Simulation summary

When intermetallic Ta$_{10}$NiPt (space group C2/m) is calculated with SG4, the theoretical energy gap is 0.00 eV. We ran HSE06 on Hf4WC2N3 (space group I4mm) and found that its theoretical energy gap is 0.00 eV. We ran HSEsol on W2Ru5Ni (space group Amm2) (-1% biaxial strain in the (001) plane) and found that its theoretical energy gap is 0.00 eV. We ran HISS on Ta2WMoC2 (space group Pm) and found that its theoretical energy gap is 0.00 eV. When SrPbF6 (space group Fm-3m) (on the lattice of SrThF6) is calculated with DD-r²SCANH, the theoretical energy gap is 9.82 eV. We ran r2SCAN on Hf5ZrIn6 (space group Cmmm) and found that its theoretical energy gap is 0.00 eV. We ran PBEsol on K2NaRhH6 (space group P-3m1) and found that its theoretical energy gap is 2.94 eV. When AlCuLiBS$_4$ (space group Pc) is calculated with DD-RSH-CAM with spin-orbit coupling, the theoretical energy gap is 4.36 eV.